PBEsol run on KBaYWO₆ in F4̄3m finished: unit cell volume (40 atoms) = 573.8 Å³
HSE06 run on intermetallic PtCo₃Al₄ in P4/mmm finished: cell volume (8 atoms) = 95.46 Å³
PBE run on lithium samarium selenide LiSmSe₂ in Fd3̄m finished: cell volume (Z = 16) = 1568 Å³, volume per atom = 24.50 Å³
r2SCAN+rVV10 run on nickel gallium antimonide NiGa₂Sb₃ in P3m1 finished: unit-cell volume = 1649 Å³, number of formula units Z = 12, volume per atom = 22.90 Å³
r2SCAN run on barium cadmium antimonide BaCdSb₂ in I4/mmm finished: unit cell volume (16 atoms) = 519.5 Å³, volume per atom = 32.47 Å³
HSE06 run on TiRh2Sn in Immm finished: cell volume V (Z = 2) = 122.6 Å³, volume per atom = 15.33 Å³
OFR2 run on intermetallic WLi₆ in Fm3̄m (remark: doubtful: a missing or small moment may come from starting with too little spin, or none) finished: unit cell volume (Z = 4) = 511.9 Å³
PBEsol run on cadmium mercury sulfide Cd₂HgS₃ in I4/mmm finished: unit cell volume (12 atoms) = 240.0 Å³